Computed values

crystal, space group, system, functional, theoretical band gap [eV], expt.
MoS4Ta, Cmm2, -, HSE06, 0.55, -
weberite-type La3O7Ta, -, -, r2SCANh, 4.86, band gap = 4.6 eV (orthorhombic weberite)
C6Cl6, P21/c, -, HSE06+D3, 4.54, -
Cl3IPt, C2/m, -2.4% biaxial strain parallel to (001), LC-ωPBE+SOC, 5.85, -
C10H5ClO3, P-1, -, HSE06, 3.65, -
InLa4S9Sb, P41212, -, HSEsol, 3.09, optical gap = 2.07 eV
Ca3O6Sc2, I4/mmm, same cell size and shape as Ca3Al2O6, HSE06, 4.58, -
Cs2Li2CdF6, C2/m, -, HSE06, 7.25, -